La3BeSbS7 [P63], at 600 K by r2SCAN meta-GGA -> median mean free path (MFP) of heat-conducting phonons 13 nm, median phonon group velocity (heat-carrying modes) 2.1 km s⁻¹, median phonon scattering time for heat-carrying modes 5.2 ps
NiO6TiY2 [P21/c, no. 14], at 300 K by r2SCAN+U -> median mean free path (MFP) of heat-conducting phonons 46 nm, median phonon group velocity (heat-carrying modes) 3.5 km s⁻¹, median phonon scattering time for heat-carrying modes 10 ps
LaO12Sb5 [R-3m, no. 166], at 300 K by r2SCAN meta-GGA -> median mean free path (MFP) of heat-conducting phonons 44 nm, median phonon group velocity (heat-carrying modes) 2.8 km s⁻¹, median phonon scattering time for heat-carrying modes 17 ps
VO [Pmmn], at 600 K by r2SCAN+U -> median mean free path (MFP) of heat-conducting phonons 30 nm, median phonon group velocity (heat-carrying modes) 3.6 km s⁻¹, median phonon scattering time for heat-carrying modes 6.5 ps
F2Ge2O3 [P-1, no. 2], at 300 K by r2SCAN meta-GGA -> median mean free path (MFP) of heat-conducting phonons 31 nm, median phonon group velocity (heat-carrying modes) 3.8 km s⁻¹, median phonon scattering time for heat-carrying modes 7.3 ps
B4HoW [Pbam, no. 55], at 600 K by r2SCAN meta-GGA -> median mean free path (MFP) of heat-conducting phonons 90 nm, median phonon group velocity (heat-carrying modes) 3.8 km s⁻¹, median phonon scattering time for heat-carrying modes 23 ps
zircon-type yttrium orthoarsenate, at 600 K by r2SCAN meta-GGA -> median mean free path (MFP) of heat-conducting phonons 16 nm, median phonon group velocity (heat-carrying modes) 3.5 km s⁻¹, median phonon scattering time for heat-carrying modes 4.3 ps
RbAuCl4 (rubidium tetrachloroaurate(III)) [C2/c, no. 15], at 300 K by r2SCAN+rVV10 -> median mean free path (MFP) of heat-conducting phonons 4.7 nm, median phonon group velocity (heat-carrying modes) 1.2 km s⁻¹, median phonon scattering time for heat-carrying modes 3.5 ps
MgS8V4 [F-43m, no. 216], at 300 K by r2SCAN meta-GGA -> median mean free path (MFP) of heat-conducting phonons 100 nm, median phonon group velocity (heat-carrying modes) 3.2 km s⁻¹, median phonon scattering time for heat-carrying modes 25 ps
Ba2Se4V [P21/m, no. 11], at 300 K by r2SCAN+rVV10 -> median mean free path (MFP) of heat-conducting phonons 11 nm, median phonon group velocity (heat-carrying modes) 1.7 km s⁻¹, median phonon scattering time for heat-carrying modes 5.9 ps
CaNa2O12P4 [P4/nbm, no. 125], at 300 K by r2SCAN meta-GGA -> median mean free path (MFP) of heat-conducting phonons 8.0 nm, median phonon group velocity (heat-carrying modes) 2.9 km s⁻¹
Lu2O3 [R-3c], at 300 K by r2SCAN meta-GGA -> median mean free path (MFP) of heat-conducting phonons 140 nm, median phonon group velocity (heat-carrying modes) 2.6 km s⁻¹, median phonon scattering time for heat-carrying modes 46 ps